Computed values

Formula & Symmetry & Theory & Unit cell volume (Z = 2) [Å³] & Volume per atom [Å³] \\
\hline
Cu3NaO4 & Pm-3n & r2SCAN+U & 159.5 & 9.970 \\